Simulation summary

Formula  Symmetry  Method  Result
monoclinic cadmium metaborate  P2_1/c  r2SCAN meta-GGA  density 4.43 g/cc; energy relative to competing phases 34 meV atom⁻¹; crystal binding energy relative to isolated atoms 5.77 eV atom⁻¹
CsCl-type VMn  -  r2SCAN+rVV10  density 6.81 g/cc; energy relative to competing phases -59 meV atom⁻¹; crystal binding energy relative to isolated atoms 4.43 eV atom⁻¹; DOS(E_F) 0.58 per eV per atom
Cs2PdI6  Fm-3m  DFT (PBE)  density 4.70 g/cc; energy relative to competing phases 10 meV atom⁻¹; crystal binding energy relative to isolated atoms 2.25 eV atom⁻¹
tetragonal RbScH4  P4/mmm  r2SCAN meta-GGA  density 2.23 g/cc; energy relative to competing phases 156 meV atom⁻¹; crystal binding energy relative to isolated atoms 2.68 eV atom⁻¹